r2SCAN gives iron substituting for gallium at the Pt(110)/β-Ga<sub>2</sub>O<sub>3</sub>(100) interface (1.89×10¹⁴ cm⁻²) (remark: a nearly equal site gives another shift; an idealized interface; this method failed its lab check on Si and Ge) an n-type SBH of 0.72 eV and a p-type Schottky barrier height of 2.30 eV.

optPBE-vdW predicts that Sr<sub>2</sub>ZrBiO<sub>6</sub> in P2<sub>1</sub>/c has a density of states within about 0.4 eV of the Fermi energy of 0.210 states/eV per atom.

r²SCAN+rVV10 predicts that BaSrMgBi<sub>2</sub> in Cmc2<sub>1</sub> (temperature: 300 K) has a lattice thermal conductivity of 1.6 W/(m K), a κ<sub>lat</sub> without phonon-isotope scattering of 1.6 W/(m K), a κ<sub>L</sub> at 100 nm grain size of 1.1 W/(m K), a thermal diffusivity due to phonons of 1.5 mm²/s, a constant-volume heat capacity of 1.09 MJ/(m³ K) and a heat-capacity-weighted anharmonic linewidth-to-frequency ratio in percent of 1.5.

r2SCAN predicts that K2Li2ThS4 in C2/m has a min. optical phonon freq. at Γ (imag. as negative) of 71.51 1/cm, a one-third of the trace of the high-frequency dielectric tensor of 4.036 and a polarization-averaged long-wavelength refractive index of 2.009.